DFT results

crystal, space group, theory, result
TiMoN2O2, C2/m, GGA-PBEsol, cell volume (24 atoms) 297.6 Å³
Mo, Im-3m, DFT-LDA, unit-cell volume (2 atoms) 30.21 Å³
In₂₃CmAs₈Se₂₄, Cm, r2SCAN+rVV10, unit cell volume (112 atoms) 3292 Å³
Ti₃SiO₈, R-3, PET-OMat-S+D3(BJ) (machine-learned potential), unit cell volume (hexagonal axes) 325.6 Å³; number of formula units Z 3
HfCu₂Ga₂, P4/nmm, r²SCAN, unit-cell volume 151.0 Å³; number of atoms in the cell 10
colquiriite-type LiSrAlF₆, -, r2SCAN+rVV10, unit-cell volume (Z = 2) 225.0 Å³
MgHfTa₂O₈, P2, r²SCAN, unit cell volume (Z = 1) 138.7 Å³
Na3InO3, P-1, r²SCAN, volume of the unit cell (14 atoms) 212.4 Å³; volume per atom 15.17 Å³
half-Heusler MgPdSb, -, PET-OMAD-S (machine-learned potential), volume of the conventional unit cell (12 atoms) 246.1 Å³
BaMgTe₂, Cm, r2SCAN+D4, unit cell volume (Z = 2) 270.2 Å³
wurtzite BeSe, P63mc, GGA-PBEsol, cell volume V (4 atoms) 67.76 Å³
TiAl6, C2/m, PET-MAD-S 1.6 (machine-learned potential), unit cell volume 225.7 Å³; number of formula units Z 2
Ta₂VSi₆, C222, GGA-PBEsol, unit cell volume 247.5 Å³; number of atoms in the cell 18
LiTl2FeF6, Fm-3m, r²SCAN, conventional cell volume (Z = 4) 559.2 Å³; volume per atom 13.98 Å³
LiMn₂IO₆, R3, GGA-PBEsol, "cell volume V (hexagonal axes, 30 atoms) 330.1 Å³"
LiLaRh₂As₂, P-3m1, r²SCAN, unit cell volume (6 atoms) 106.4 Å³
Na2Au, I4/mcm, r²SCAN, unit-cell volume (Z = 4) 298.6 Å³; volume per atom 24.88 Å³
Ga4PNAs2, Pm, MACE-MPA-0 (machine-learned potential), unit cell volume 157.4 Å³; number of formula units Z 1; volume per atom 19.67 Å³
ScPtAgZn, F-43m, r²SCAN, unit-cell volume (Z = 4) 264.6 Å³
Pd₃As, I-4, r²SCAN, unit cell volume 491.5 Å³; number of atoms in the cell 32
Ir₂CrGaO₈, Immm, GGA-PBEsol, cell volume (Z = 2) 242.9 Å³
Y₂NiIr, P2₁/m, r²SCAN, conventional cell volume (8 atoms) 166.7 Å³
CSi5, P3m1, GFN1-xTB (tight binding), unit cell volume 109.8 Å³; number of atoms in the cell 6
Pd3RhTe6, R3, r²SCAN, "cell volume (hexagonal axes, Z = 3) 735.3 Å³"
UCo2Ni2In, Pm, r²SCAN, cell volume V (12 atoms) 165.2 Å³; volume per atom 13.76 Å³
Pb₂SeTe, P3m1, SG4, cell volume V 154.2 Å³; number of formula units Z 1
BaCuSi2O6, I4/mmm, r²SCAN, unit cell volume (40 atoms) 555.6 Å³; volume per atom 13.89 Å³
Hf₂SnO₆, Pbcn, r²SCAN, volume of the unit cell 437.4 Å³; number of atoms in the cell 36
WCo₃, P-6m2, r²SCAN, conventional cell volume 49.04 Å³; number of atoms in the cell 4
LaNi₄Au, F-43m, r²SCAN, volume of the unit cell 356.2 Å³; number of atoms in the cell 24; volume per atom 14.84 Å³
SnS, R3m, r2SCAN+rVV10, "cell volume (hexagonal axes, 6 atoms) 147.2 Å³"
LaTl2Bi2, Cmcm, r2SCAN+rVV10, unit cell volume 635.4 Å³; number of atoms in the cell 20